Calculated properties

* C12H12B2N4 (space group P21/c, no. 14): r2SCAN+rVV10 energy of formation -0.16 eV/atom